formula; space group; system; method; result
orthorhombic intermetallic TiMoCo6; Pmm2; -; r2SCAN meta-GGA; cell volume per atom 11.9 A^3/atom
monoclinic sodium lithium erbium oxide (NaLi2ErO3); P21/c; (100) surface; r2SCAN meta-GGA; specific surface energy 0.70 J/m2